Q: What does HSE06 hybrid DFT give for a neutral H interstitial in Sr4SnO6 in R-3c (44-atom cell)?
A: The computed largest gap near E<sub>F</sub> is 4.457 eV and the computed E<sub>LUMO</sub> − E<sub>HOMO</sub> is 0.000 eV.

Q: What does DFT (PBEsol) give for triclinic ordered Si<sub>2.25</sub>Ge<sub>0.75</sub>N<sub>4</sub> in P1?
A: The maximum zone-centre phonon frequency ω<sub>max</sub> of the modelled cell is 1007 cm-1 and the enthalpy of mixing ΔH<sub>mix</sub> from the P31c end members Si<sub>3</sub>N<sub>4</sub> and Ge<sub>3</sub>N<sub>4</sub> is 3.401 meV per atom.

Task: estimate the r2SCAN meta-GGA result for trigonal Sc<sub>3</sub>Cu<sub>2</sub>Zn in P-3m1.
Answer: 3d-projected electron count per Sc site in the occupied bands 2.0, occupied Sc 3d band centre relative to E<sub>F</sub> -1.81 eV, 3d-projected electron count per Cu site in the occupied bands 9.7, occupied Cu 3d band centre relative to E<sub>F</sub> -3.32 eV, 3d-projected electron count per Zn site in the occupied bands 9.9 and occupied Zn 3d band centre relative to E<sub>F</sub> -7.32 eV

Q: What does r2SCAN meta-GGA give for orthorhombic LaTiAsO<sub>2</sub> in Cmcm (for T = 300 K)?
A: The frequency at 50% cumulative lattice thermal conductivity is 80 cm-1 and the frequency at 90% cumulative lattice thermal conductivity is 184 cm-1.

Task: estimate the DD-r2SCANH with spin-orbit coupling result for rhombohedral Cu<sub>3</sub>TaTe<sub>3</sub>S in R3m.
Answer: computed E<sub>gap</sub> 1.7 eV

Q: What does HSE06 + spin-orbit coupling give for holes in triclinic Li<sub>6</sub>Nb<sub>2</sub>O<sub>7</sub> in P-1?
A: The Seebeck coefficient α for a doping density of 1e+18/cm³ at 900 K is 744 μV K⁻¹, the Seebeck coefficient α for a doping density of 1e+19/cm³ at 900 K is 566 μV K⁻¹, the Seebeck coefficient α for a doping density of 1e+20/cm³ at 900 K is 368 μV K⁻¹ and the Seebeck coefficient α for a doping density of 1e+21/cm³ at 900 K is 170 μV K⁻¹.

Q: What does HSE06 hybrid DFT give for NbCoSi in F-43m?
A: The a-axis length is 5.559 angstrom, the D<sub>calc</sub> is 6.958 g/cm^3, the mean nearest-neighbour (NN) spacing is 2.407 angstrom and the mean bond length at the Co site for 8-fold coordination is 2.407 angstrom.

Task: estimate the r2SCAN with HSE06 band edges result for N on O's site in CaGaO(BO3) in Ccc2 (site 8d at 0.2 0.36 0.32, in the growth that favours it most).
Answer: formation energy at the VBM for charge state +3 -0.84 eV, formation energy at the VBM for charge state 0 2.67 eV and formation energy at the VBM for charge state -1 5.59 eV

Task: estimate the r2SCAN meta-GGA result for tetragonal RuOF in P4<sub>2</sub>/m.
Answer: O NQCC (absolute value) 4.47 MHz, highest O NQR frequency 1.34 MHz, electric field gradient V<sub>zz</sub> at F -9.70 ×10²¹ V/m² and fluorine electric field gradient (EFG) asymmetry parameter 0.85

Q: What does r2SCAN+rVV10 give for orthorhombic Ba<sub>3</sub>Ag<sub>4</sub>Bi<sub>4</sub>(001) in Immm (top layer half a layer of BaBi<sub>2</sub>, then Ba)?
A: The electron work function is 4.1 eV.

Task: estimate the HSE06 hybrid DFT result for ScIr2In in P4/mmm (remark: doubtful: it includes the strain energy of another functional's geometry).
Answer: formation enthalpy -0.8 eV atom⁻¹

Task: estimate the HSE06 hybrid DFT result for tetragonal ordered Cs<sub>0.5</sub>Na<sub>0.5</sub>TlBr<sub>4</sub> in I-4.
Answer: computed E<sub>gap</sub> 2.6 eV

Task: estimate the r2SCAN+rVV10 result for orthorhombic ordered Ba<sub>0.75</sub>Ca<sub>0.25</sub>Te in Cmmm.
Answer: ΔE(VB1–VB2) 0.00 eV

Q: What does HSE06 hybrid DFT give for orthorhombic Mg<sub>2</sub>PtO<sub>4</sub> in Imma?
A: The computed E<sub>g</sub>^dir is 2.90 eV, the computed band gap with SOC is 2.96 eV and the computed smallest direct gap including spin–orbit coupling (SOC) is 2.96 eV.

Q: What does r2SCAN meta-GGA give for Ca3Au2Ge3 in Cmcm?
A: The nearest-neighbour Ge–Ge distance is 2.51 angstrom, the shortest Au–Ge distance is 2.60 angstrom and the shortest Ca–Ge distance is 3.10 angstrom.

Task: estimate the r2SCAN meta-GGA result for Zr5S2 in C2/c.
Answer: stiffness matrix element C<sub>44</sub> 60.6 GPa, stiffness matrix element C<sub>55</sub> 42.3 GPa, stiffness matrix element C<sub>66</sub> 32.3 GPa, stiffness matrix element C<sub>15</sub> 1.3 GPa, stiffness matrix element C<sub>25</sub> 4.1 GPa and stiffness matrix element C<sub>35</sub> -6.3 GPa

Q: What does r2SCAN meta-GGA give for orthorhombic NaAu<sub>2</sub>Ga(301) in Pnma?
A: The electron work function is 3.8 eV.

Q: What does r2SCAN meta-GGA give for rhombohedral Ra<sub>4</sub>ScWReO<sub>12</sub> in R3m?
A: The ⟨V<sub>Bader</sub>⟩(Ra) is 24.4 Å^3, the ⟨V<sub>Bader</sub>⟩(Sc) is 8.6 Å^3, the ⟨V<sub>Bader</sub>⟩(W) is 8.8 Å^3, the ⟨V<sub>Bader</sub>⟩(Re) is 8.6 Å^3 and the ⟨V<sub>Bader</sub>⟩(O) is 13.2 Å^3.

Q: What does r2SCAN meta-GGA give for AlSnAsO6 in P-31c?
A: The 4s-projected electron count per As site in the occupied bands is 0.6, the mean energy of the filled arsenic 4s states measured from the valence band edge is -9.48 eV, the 4p-projected electron count per As site in the occupied bands is 1.2, the mean energy of the filled arsenic 4p states measured from the valence band edge is -5.48 eV, the 2p-projected electron count per O site in the occupied bands is 5.0 and the mean energy of the filled oxygen 2p states measured from the valence band edge is -2.78 eV.

Task: estimate the r2SCAN meta-GGA result for cubic Ba<sub>2</sub>Au<sub>6</sub>GaSi in Fm-3m.
Answer: shortest Au–Si distance 2.45 angstrom, shortest Au–Ga distance 2.54 angstrom and shortest Ba–Au distance 3.52 angstrom

Task: estimate the r2SCAN+U result for trigonal LaCoSeO<sub>6</sub> in P312.
Answer: m<sub>h</sub> (∥ ab) 4.0 m_e and c-axis hole effective mass 4.0 m_e

Q: What does r2SCAN+rVV10 give for a-TiO<sub>2</sub>–HfO<sub>2</sub>–Al<sub>2</sub>O<sub>3</sub> (60.4 mol% TiO<sub>2</sub>, 29.7 mol% HfO<sub>2</sub>, 9.9 mol% Al<sub>2</sub>O<sub>3</sub>) (remark: a learned potential made the glass)?
A: The material density is 5.50 g/cm^3.

Q: What does r2SCAN meta-GGA give for tetragonal CoPtNi<sub>2</sub>N in P4/mmm (remark: not the ground state; doubtful: the cell isn't fully relaxed)?
A: The density of electronic states g(E) within roughly 0.4 eV on either side of the Fermi level is 1.021 states/eV per atom, the spin polarization near the Fermi level is -3.22 % and the largest on-site spin moment is 1.912 μ_B.

Task: estimate the r2SCAN meta-GGA result for Cd(BF4)F in C2/c.
Answer: E above hull 47 meV per atom, crystal binding energy relative to isolated atoms 4.47 eV atom⁻¹ and D<sub>calc</sub> 3.63 g/cm^3

Q: What does r2SCAN meta-GGA give for tetragonal Hf<sub>2</sub>Pd<sub>2</sub>AlSb in I-42d?
A: The m<sub>e</sub>* (∥ ab) is 0.47 m_e and the electron effective mass along the c axis is 1.0 m_e.

Q: What does r2SCAN meta-GGA give for trigonal SrSiTeO<sub>6</sub> in P312?
A: The maximum longitudinal piezoelectric stress coefficient is 0.21 C m⁻², the maximum longitudinal piezoelectric coefficient d<sub>33</sub>* is 1.8 pC/N, the maximum shear piezoelectric coefficient d is 5.0 pC/N, the abs(d<sub>h</sub>) is 0.0 pC/N, the largest longitudinal piezoelectric voltage constant is 20.2 mV m/N and the max. coupling kt² is 0.2 %.

Task: estimate the HSE06 hybrid DFT result for trigonal NiTa<sub>2</sub>O<sub>6</sub> in P321.
Answer: optical dielectric constant 4.92, refraction index 2.22, Δn 0.099, reflectivity below the band gap 0.143 and electronic polarizability α<sub>e</sub> 13.3 Å³ per formula unit

Task: estimate the r2SCAN+rVV10 result for Pnma Sb2Se3(100) on P42/mnm SnO2(100).
Answer: W<sub>sep</sub> 0.33 J m⁻², minimum atom–atom distance between film and substrate 2.27 angstrom and interfacial dipole -1.04 eV

Q: What does HSE06 hybrid DFT give for Sr4N2HBr in R-3m?
A: The computed E<sub>gap</sub> is 2.9 eV.

Task: estimate the r2SCAN meta-GGA result for hexagonal Ba<sub>12</sub>Cl<sub>5</sub>F<sub>19</sub> in P-62m.
Answer: average volume per atom 20 A^3/atom

Task: estimate the r2SCAN meta-GGA result for B2 TmMg in Pm-3m.
Answer: bulk modulus 47 GPa

Task: estimate the DFT (PBEsol) result for tetragonal AgCuAl<sub>2</sub>S<sub>4</sub> in I-42m.
Answer: bulk modulus 84 GPa